{"compound": "V3MoCu4Al4", "space_group": "I4mm, No. 107", "method": "r²SCAN", "near-Fermi-level density of states (DOS, window half-width ≈ 0.4 eV) [states/eV per atom]": 0.459, "highest Gamma-point phonon wavenumber of the calculated cell [cm⁻¹]": 333.9, "formation energy referenced to the P4/nmm phases of VCuAl and MoCuAl [meV/atom]": -5.803}
{"compound": "CaAs3", "space_group": "P-1, No. 2", "method": "r2SCAN+rVV10", "ΔEf [eV atom⁻¹]": -0.69}
{"compound": "Ti4ZnInO2", "space_group": "P-6m2, No. 187", "system": "(10-10)-plane biaxial strain: +2.4%", "method": "r²SCAN", "unit cell dimension c [angstrom]": 14.11, "D_calc [g/cc]": 5.992, "mean nearest-neighbour (NN) spacing [angstrom]": 2.301, "d_min(Zn–first shell) [angstrom]": 2.815, "first-shell Zn bond distance (max.) [angstrom]": 3.089, "lattice strain perpendicular to the (10-10) planes [%]": -1.714}
{"compound": "Ba2InTiTe5", "space_group": "Cmc21, No. 36", "method": "r2SCAN+rVV10", "effective mass of electrons along the crystallographic a axis [m₀]": 6.6, "electron effective mass along c [m₀]": 7.4, "electron mass parallel to the b-axis [m₀]": 18}
{"compound": "Zr2RhZn", "space_group": "Fm-3m, No. 225", "method": "PET-OMAD-S (machine-learned potential)", "remark": "without LO-TO splitting", "maximum zone-center phonon frequency (no LO-TO splitting) [cm⁻¹]": 187}
{"compound": "LiAc4RhO8", "space_group": "Cmmm, No. 65", "method": "r²SCAN", "4d orbital population per Rh atom (occupied states)": 7.2, "occupied Rh 4d band center relative to the valence band maximum [eV]": -2.96, "6d orbital population per Ac atom (occupied states)": 1.1, "occupied Ac 6d band center relative to the valence band maximum [eV]": -2.53, "5f orbital population per Ac atom (occupied states)": 0.4, "occupied Ac 5f band center relative to the valence band maximum [eV]": -1.91}
{"compound": "NaCd2GaSe3S", "space_group": "Cm", "method": "MACE-MPA-0+D3(BJ) (machine-learned potential)", "volume [Å³ per atom]": 26.5}
{"compound": "beta′-As2Te3", "system": "hole carriers", "method": "r2SCAN with spin–orbit coupling", "remark": "The undoped crystal's own electrons and holes change the coefficient by 10 μV/K or more up to 10¹⁹ per cm³ at 600 K and up to 10²⁰ at 900 K, and the second set's often at heavier doping and lower temperature too. Those values, of which some even have their sign reversed, hang on the gap, and on giving electrons and holes the same relaxation time. r2SCAN usually makes a gap too narrow. In the DFT code and without spin-orbit coupling, HSE06 gives these bands a gap of 0.62 eV", "thermopower at 600 K for a doping level of 1e+18 cm⁻³ [μV/K]": 28, "thermopower at 600 K for a doping level of 1e+19 cm⁻³ [μV/K]": 299, "thermopower at 600 K for a doping level of 1e+20 cm⁻³ [μV/K]": 202, "thermopower at 600 K for a doping level of 1e+21 cm⁻³ [μV/K]": 80}
{"compound": "HgCdTe2", "space_group": "Pmn21, No. 31", "method": "GW (G₀W₀@r2SCAN)", "theoretical Eg [eV]": 0.67}
{"compound": "Ni5V(PO4)6", "space_group": "R3", "method": "r2SCAN+U shifted to the HSE06 gap", "refractive index at 589 nm (E ⊥ c)": 1.92, "refractive index along the c axis at 589 nm": 1.76}
{"compound": "YPdGa", "space_group": "P-62m, No. 189", "method": "r²SCAN", "perceptual lightness L*": 74, "redness (a*)": 1, "b* value": -1, "C* value in CIELAB color space": 1}
{"compound": "Ba3ScAl2O8", "space_group": "C2/m, No. 12", "method": "r²SCAN", "ΔEf [eV atom⁻¹]": -3.16}
{"compound": "kesterite Ag2ZnSnTe4", "method": "r2SCAN+rVV10", "elastic stiffness constant C16 [GPa]": 0.4}
{"compound": "Er3Ni6Sn5", "space_group": "Immm, No. 71", "method": "r2SCAN with the coupling to phonons", "r2SCAN Sommerfeld coefficient [mJ/(mol K²)]": 36.46}
{"compound": "CuZnF4", "space_group": "I-4, No. 82", "method": "r2SCAN shifted to the HSE06 gap", "lowest photon energy with direct absorption coefficient α_dir ≥ 1 μm⁻¹ [eV]": 5.78, "theoretical excess of the optical onset over the energy gap [eV]": 0.43, "lowest photon energy with direct absorption coefficient α_dir ≥ 10 μm⁻¹ [eV]": 7.04, "linear absorption coefficient (direct transitions, 589 nm) [per μm]": 0.00, "ideal solar cell efficiency for a 0.5 μm thick absorber with direct absorption only [%]": 0.0}
{"compound": "YP7", "space_group": "P21/c", "method": "r2SCAN with spin–orbit coupling", "remark": "The undoped crystal's own electrons and holes change the coefficient by 10 μV/K or more up to 10¹⁸ per cm³ at 600 K and up to 10¹⁹ at 900 K, and the second set's often at heavier doping and lower temperature too. Those values, of which some even have their sign reversed, hang on the gap, and on giving electrons and holes the same relaxation time. r2SCAN usually makes a gap too narrow. HSE06 gives these bands a gap of 1.14 eV", "intrinsic conductivity per unit relaxation time (σ/τ) at T = 600 K [×10¹⁸ per Ω m s]": 0.0073, "intrinsic conductivity per unit relaxation time (σ/τ) at T = 900 K [×10¹⁸ per Ω m s]": 0.14}
{"compound": "LaZn2In2", "space_group": "I4/mmm, No. 139", "method": "r²SCAN", "average La Bader charge [e]": 1.45, "average Zn Bader charge [e]": -0.44, "average In Bader charge [e]": -0.29}
{"compound": "hexagonal NbSi2", "method": "r²SCAN", "niobium 4d density of states at the Fermi energy per eV per niobium atom": 0.73, "silicon 3p density of states at the Fermi energy per eV per silicon atom": 0.11}
{"compound": "Ga7BN8", "space_group": "Cm, No. 8", "system": "Cr at the Ga position (Cr_{Ga}), 4b site (0.34, 0.24, 0.17)", "method": "HSE", "(+2/+1) level relative to the valence band maximum [eV]": 0.49, "(+2/+1) level's depth below the conduction band minimum [eV]": 2.94, "(+1/0) level relative to the valence band maximum [eV]": 1.54, "(+1/0) level's depth below the conduction band minimum [eV]": 1.88, "(0/-1) level relative to the valence band maximum [eV]": 2.93, "(0/-1) level's depth below the conduction band minimum [eV]": 0.50}
{"compound": "TiNi9Si2", "space_group": "P4/mmm, No. 123", "method": "r²SCAN", "real permittivity ε′ at 633 nm": -11, "imaginary permittivity ε″ at 633 nm": 31}
{"compound": "La3In2Ga3O12", "space_group": "Ia-3d, No. 230", "method": "r²SCAN", "shortest Ga–O bond length [angstrom]": 1.87, "shortest In–O bond length [angstrom]": 2.17, "shortest La–O bond length [angstrom]": 2.48}
{"compound": "Ti4CrCo10Ge5", "space_group": "R-3m", "method": "r²SCAN", "unscreened plasma frequency [eV]": 2.04, "root-mean-square Fermi velocity [×10⁵ m/s]": 2.74, "figure of merit ρ0λ [×10⁻¹⁶ Ω m²]": 35.9, "lowest Drude plasma frequency [eV]": 1.40, "largest principal plasma frequency [eV]": 2.29, "best-axis ρλ [×10⁻¹⁶ Ω m²]": 29.1}
{"compound": "TiFe2Pt9", "space_group": "P4/mmm", "method": "r²SCAN", "volume scaling exponent of the magnetic moment": 0.26, "bulk modulus [GPa]": 252}
{"compound": "V2CuAl3", "space_group": "P63/mmc, No. 194", "method": "r²SCAN", "magnetic moment [μ_B/atom]": 0.00}
{"compound": "ZrSn3O8", "space_group": "P-421m, No. 113", "method": "r²SCAN", "elastic shear modulus [GPa]": 97, "Young's modulus E [GPa]": 252}
{"compound": "CaAuZnAl2", "space_group": "I4mm, No. 107", "method": "r²SCAN", "elastic shear modulus [GPa]": 36.1, "Young's modulus E [GPa]": 93.8, "ν": 0.30, "D_calc [g/cc]": 6.04, "bulk modulus [GPa]": 77.0, "Ranganathan–Ostoja-Starzewski anisotropy index": 0.24}
{"compound": "YScCr2Si2C", "space_group": "Cm, No. 8", "method": "r²SCAN", "volume [Å³ per atom]": 15.7}
{"compound": "Ta2Ni3Zn", "space_group": "P63/mmc, No. 194", "method": "r²SCAN", "perceptual lightness L*": 82, "redness (a*)": -1, "b* value": 2, "C* value in CIELAB color space": 2}
{"compound": "Ia-3 La2O3(110) on F-43m SiGe(110)", "method": "r2SCAN+rVV10", "work of separation [J m-2]": 1.89, "minimum atom–atom distance between film and substrate [angstrom]": 1.70, "interfacial dipole [eV]": -3.70}
{"compound": "SrCa(CO3)2", "space_group": "Pmc21", "method": "r²SCAN", "rms atomic displacement of strontium per Cartesian direction at 0 K [angstrom]": 0.041, "rms atomic displacement of calcium per Cartesian direction at 0 K [angstrom]": 0.050, "rms atomic displacement of carbon per Cartesian direction at 0 K [angstrom]": 0.053, "rms atomic displacement of oxygen per Cartesian direction at 0 K [angstrom]": 0.064}
{"compound": "Rb3Ce2MgSe6", "space_group": "C2/m, No. 12", "method": "r2SCAN+rVV10", "principal component of the electric field gradient at the magnesium site [×10²¹ V/m²]": 0.09, "asymmetry parameter of the electric field gradient at Mg": 0.17, "absolute value of eQV_zz/h at the magnesium nucleus [MHz]": 0.434, "highest zero-field quadrupole resonance frequency of the Mg nuclei [MHz]": 0.129}
{"compound": "ZnMoTeO6", "space_group": "P21212, No. 18", "method": "r2SCAN+rVV10", "hole effective mass along the c axis [m₀]": 2.8, "effective hole mass parallel to b [m₀]": 4.0, "hole mass along the a-axis [m₀]": 10}